With DFT-r2SCAN, we obtain for AgCuS (Pnma) a conventional cell volume of 213.5 Å³ and a number of atoms in the cell of 12.
Calculations on SnSiC₂ (P6₃mc) with DFT-PBE yield a cell volume of 106.8 Å³, a number of formula units Z of 2 and a volume per atom of 13.35 Å³.